Simulation summary

Within r2SCAN, InSrZn$_{3}$ in #107 is found to have a cell volume of 220.5 Å³, a number of formula units Z of 2 and a volume per atom of 22.05 Å³.

Within r2SCAN, KO$_{2}$RbSn in #11 is found to have a cell volume of 249.8 Å³, a number of formula units Z of 2 and a volume per atom of 24.98 Å³.

Within r2SCAN, Al$_{2}$Bi$_{2}$O$_{7}$Rb$_{2}$ in #164 is found to have a cell volume of 242.3 Å³ and a number of formula units Z of 1.

Within PBEsol, Ra$_{2}$SiZn in #194 is found to have a cell volume of 297.4 Å³ and a number of formula units Z of 2.